rocksalt ZnO by PET-OMAD-S (machine-learned potential) -> volume of the unit cell 77.71 Å³, number of atoms in the cell 8, volume per atom 9.714 Å³
Ba3Sc2O6 [I4/mmm, #139] by MACE-MPA-0 (machine-learned potential) -> volume of the unit cell 380.7 Å³, number of atoms in the cell 22, volume per atom 17.31 Å³